Computed values

formula; space group; system; theory; remark; surface energy [J/m²]
(101) ErPS surface; Pnma, #62; Er termination above Er and S; r²SCAN; -; 0.74
(112̄0) AgCuAl₂O₄ surface; P6̄m2, #187; -; r2SCAN+rVV10; -; 1.68
(101) Ti₂V₂Ir surface; I4/mmm, #139; film 11.9 angstroms in thickness; optPBE-vdW; doubtful: it includes the strain energy of another functional's geometry; 2.54
(101̄0) Sc₈Se surface; P6̄2m, #189; a half-occupied layer of Sc₂Se termination above Sc; r²SCAN; -; 1.24
calcio-olivine (C2S); -; (010) surface; r²SCAN; -; 1.20
(101̄0) BeCN₂ surface; P6₃cm, #185; -; r²SCAN; -; 0.83
CuS₂ (copper disulfide); Pnnm, #58; (100) surface, S termination above Cu; r²SCAN; -; 0.55
(100) AgGeAsSe₃ surface; Cc, #9; -; r²SCAN; -; 0.35